DFT results

* CuCdGaS$_3$ in C222$_1$: a learned potential, harmonic, at constant volume, without any electrons' part, on a structure that the potential relaxed and DFT didn't harmonic vibrational heat capacity at T = 298 K using a machine-learning force field (MLFF) 135.0 J/(mol K)